orthorhombic BaZrTe3 (space group Pnma, orthorhombic), temperature: 600, bands: hse06, carriers: electrons, doping: 19
functional: AMSET without the carriers' screening of phonons (r2SCAN's bands fitted to HSE06's, with spin-orbit coupling)
Seebeck coefficient calculated with AMSET at 600 K and an electron concentration of 10¹⁹ cm⁻³: -343 uV/K
AMSET-calculated power factor (PF) at 600 K, maximised over electron concentration: 21.0 μW/(cm K²)
AMSET-calculated best-axis power factor (PF) at 600 K, maximized over electron concentration: 26.2 μW/(cm K²)
best-to-worst-axis S²σ ratio at 600 K from AMSET, at the electron concentration that maximizes the best-axis S²σ: 1.7
zT_max (n-type, 600 K, assumed κ_lat): 0.81